Within r2SCAN, FeCo3Ni4Si4 [P63/mmc, hexagonal] is found to have a mean atomic volume of 10.8 Å3/atom. Within r2SCAN+rVV10, MnV2Se4S2 [R3m] (at 300 K) is found to have a median mean free path of heat carriers of 66 nm, a median group velocity vg of the heat carriers of 2.7 km s⁻¹ and a median phonon lifetime (heat-carrying modes) of 19 ps. Within r2SCAN+rVV10, Ga2I3 [P21/c, monoclinic] is found to have an elastic stiffness C46 of -0.8 GPa. Within SG4, ilmenite-type ZnTiO3 (ε_biax = +2.4% in the (0001) plane, all other strains zero) is found to have a lowest zone-center optical phonon frequency (negative if imaginary) of 115.7 1/cm, an average high-frequency dielectric constant of 5.917, a directionally averaged long-wavelength refractive index of 2.433 and a birefringence (ne − no) of -0.273. N-type carriers in SrBi6V4O20 [P-1, triclinic] was studied in HSE06 + spin-orbit coupling (remark: The electrons are so heavy that they may hop rather than move in bands, which the calculation assumes), where its Seebeck coefficient S at T = 300 K and doping concentration 1e+18 cm⁻³ equals -709 μV K⁻¹, its Seebeck coefficient S at T = 300 K and doping concentration 1e+19 cm⁻³ equals -510 μV K⁻¹, its Seebeck coefficient S at T = 300 K and doping concentration 1e+20 cm⁻³ equals -311 μV K⁻¹ and its Seebeck coefficient S at T = 300 K and doping concentration 1e+21 cm⁻³ equals -104 μV K⁻¹. Within r2SCAN + spin-orbit coupling, Zn5Te4S [Imm2, orthorhombic] is found to have a Seebeck coefficient α at 900 K without doping of -356 μV K⁻¹. K2HgB3CN2 [C2, monoclinic] was studied in r2SCAN+rVV10, where its G equals 35 GPa and its tensile modulus equals 86 GPa. Within HSE06, Sb on Si's site next to interstitial F in diamond cubic Si [Fd-3m] is found to have a metastable trap level Et − Ev (+2/+1) of 0.79 eV and a metastable trap depth Ec − Et (+2/+1) of 0.35 eV.